{"compound": "Sr3Mg3Sn8", "space_group": "Immm", "method": "DFT (r2SCAN)", "shortest Sn–Sn bond length [Å]": 2.98, "Mg–Sn nearest-neighbor distance [Å]": 3.00, "Sr–Sn nearest-neighbor distance [Å]": 3.40}
{"compound": "Pt2Si3", "space_group": "P63/mmc", "method": "DFT (LDA)", "density of states within about 0.4 eV of the Fermi energy [states/eV per atom]": 0.282}
{"compound": "InNi4", "space_group": "I4/m", "method": "DFT (r2SCAN)", "electric field gradient Vzz at Ni [×10²¹ V/m²]": 0.68, "(Vxx − Vyy)/Vzz at the Ni site": 0.60, "magnitude of e²qQ/h at the Ni site [MHz]": 2.65, "highest ν_NQR(Ni) [MHz]": 1.40, "electric field gradient Vzz at In [×10²¹ V/m²]": 0.74, "(Vxx − Vyy)/Vzz at the In site": 0.00}
{"compound": "IrNiYb", "space_group": "Imma", "method": "DFT (r2SCAN)", "magnetic moment [μB per atom]": 0.1}
{"compound": "La2O2Te", "space_group": "I4/mmm", "method": "DFT (r2SCAN)", "shear modulus [GPa]": 35.9, "elastic modulus (E) [GPa]": 92.3, "transverse contraction ratio": 0.29, "density ρ [g/cm^3]": 6.47, "bulk modulus [GPa]": 71.1, "universal elastic anisotropy index": 0.99}
{"compound": "titanium aluminide (101) on TaN-ended ε-Fe2N-structured ditantalum nitride (11−21)", "method": "r²SCAN+rVV10", "remark": "this method failed its lab check", "interfacial work of separation [J/m2]": 3.71, "work of adhesion Wad (at most 2γ_metal) [J/m2]": 3.71, "contact angle θ [degrees]": 36}
{"compound": "Cs2Te3", "space_group": "Cmc21", "system": "O_Te center, 8b site (0.25, 0.33, 0.85), under growth conditions most favorable to the defect", "method": "r²SCAN+rVV10 with HSE06 band edges", "defect formation enthalpy with the Fermi energy at midgap [eV]": 1.14}
{"compound": "SnCdO3", "space_group": "P21/m", "system": "uniaxially strained by -2.25% along [010]", "method": "MACE-MPA-0 (machine-learned potential)", "volume [Å^3/atom]": 15}
{"compound": "Au3Pt2La3", "space_group": "Cmcm", "method": "DFT (r2SCAN)", "DOS(EF) [per eV per atom]": 0.49}
{"compound": "r-BN", "space_group": "R3m", "system": "+2% uniaxial strain along [11-20], other dimensions held", "method": "r²SCAN+rVV10", "average nearest-neighbor distance [Å]": 1.450, "d_min(N–first shell) [Å]": 1.450, "maximum first-shell N–neighbour separation r_max [Å]": 1.464}
{"compound": "Bi3PTe2", "space_group": "C2/c", "method": "r²SCAN+rVV10", "hyperbolic bandwidth [eV]": 0.00, "chroma C*": 0.0, "perceptual lightness L*": 92, "a* (redness/greenness)": 0.00, "colour coordinate b*": 0.0, "minimum plasma frequency over polarization directions [eV]": 3.98}
{"compound": "CdGaAsS", "space_group": "R3m", "system": "at 300 K", "method": "DFT (r2SCAN)", "median phonon MFP for thermal transport [nm]": 110, "median group velocity of heat-carrying phonons [km/s]": 2.2, "κ-weighted median phonon relaxation time [ps]": 56}